Ba₃NiGe₂O₈ in P-3m1, #164
functional: r2SCAN+U
conventional cell volume (14 atoms): 208.2 Å³

Eu₃Zn₂Ga in P4/mmm, #123
functional: PBEsol
conventional cell volume: 146.0 Å³
number of atoms in the cell: 6

TiTaRh in C2/m, #12
functional: r²SCAN
conventional cell volume (Z = 4): 191.9 Å³

KLaSSe in R3m
functional: r²SCAN
conventional cell volume (hexagonal axes): 369.2 Å³
number of atoms in the cell: 12

L12 TiZn3 in Pm-3m
functional: PBEsol
conventional cell volume: 57.08 Å³
number of formula units Z: 1

CuHg₂GaS₄ in I-42m, #121
functional: PBEsol
conventional cell volume (16 atoms): 349.7 Å³

Cs2HgTe in Fm-3m
functional: r2SCAN+rVV10
conventional cell volume (Z = 4): 694.2 Å³

Bi₆TiV₂O₁₆ in C2, #5
functional: r²SCAN
conventional cell volume: 727.0 Å³
number of atoms in the cell: 50
volume per atom: 14.54 Å³

TeO₂ in P2₁2₁2₁, #19
functional: MACE-MPA-0 (machine-learned potential)
conventional cell volume (12 atoms): 203.7 Å³

BiPO₄ in Cm, #8
functional: r²SCAN
conventional cell volume: 160.7 Å³
number of atoms in the cell: 12

Y₃Mg₂CrS₈ in R-3m, #166
functional: r²SCAN
conventional cell volume (hexagonal axes, Z = 3): 975.2 Å³

AuCrSe₂ in R-3m, #166
functional: r²SCAN
conventional cell volume (hexagonal axes): 269.9 Å³
number of formula units Z: 3

cubic double perovskite Sr₂CrReO₆
functional: r²SCAN
remark: doubtful
conventional cell volume (40 atoms): 481.0 Å³

Hf₃Co₂Si₃ in Cmcm, #63
functional: PBE
conventional cell volume (32 atoms): 489.1 Å³

CaZn₃Al₄ in P4/mmm, #123
functional: LDA
conventional cell volume (Z = 1): 141.2 Å³

Ni2(PO4)F in I41/amd
functional: r2SCAN+U
conventional cell volume (Z = 4): 352.3 Å³

ErGa₂ in P6/mmm, #191
functional: r²SCAN
conventional cell volume (Z = 1): 60.57 Å³

Cu₄SnSiO₈ in P2/m, #10
functional: PBE
conventional cell volume (14 atoms): 149.7 Å³

SnSi₇N₁₀ in Pc, #7
functional: r²SCAN
conventional cell volume: 428.8 Å³
number of formula units Z: 2

Ba₂FeCoO₆ in Fm-3m, #225
functional: MACE-MPA-0 (machine-learned potential)
conventional cell volume (40 atoms): 517.9 Å³

Ca4LuO(BO3)3 in Cm
functional: r²SCAN
conventional cell volume: 438.8 Å³
number of atoms in the cell: 36

Pt₆Ge₂Si in P-6, #174
functional: SCAN
conventional cell volume (9 atoms): 133.2 Å³
volume per atom: 14.80 Å³

Fe₂Pt in P-3m1, #164
functional: HSE06
conventional cell volume (6 atoms): 83.40 Å³

Mg2Co3Zn in P63/mmc
functional: r²SCAN
conventional cell volume: 165.6 Å³
number of atoms in the cell: 12